Simulation summary

Q: What does GFN1-xTB (tight binding) give for CdPb4Se5 (space group I4/mmm, no. 139)?
A: The cell volume V (Z = 2) is 519.2 Å³ and the volume per atom is 25.96 Å³.

Task: estimate the r2SCAN result for Gd4PdTe4 (space group R3m).
Answer: unit cell volume (hexagonal axes, Z = 3) 770.9 Å³ and volume per atom 28.55 Å³